* FePO4·H2O (C2/c): r²SCAN+U mean free path at which the normalized cumulative κ_ph reaches 0.5 at room temperature in r²SCAN+U BTE calculations 22.4 nm, four-phonon scattering fraction for heat-carrying modes at room temperature from the Boltzmann transport equation with r2SCAN+U 13.9 %
* EuCu3O4 (Pm-3n, No. 223): r²SCAN+U mean free path at which the normalized cumulative κ_ph reaches 0.5 at room temperature in r²SCAN+U BTE calculations 15.2 nm, four-phonon scattering fraction for heat-carrying modes at room temperature from the Boltzmann transport equation with r2SCAN+U 4.0 %
* NiSO4 (Cmcm): r²SCAN+U mean free path at which the normalized cumulative κ_ph reaches 0.5 at room temperature in r²SCAN+U BTE calculations 26.9 nm, four-phonon scattering fraction for heat-carrying modes at room temperature from the Boltzmann transport equation with r2SCAN+U 7.4 %, gain in phonon thermal conductivity at room temperature with a single isotope per element (r2SCAN with a Hubbard U) 1.8 %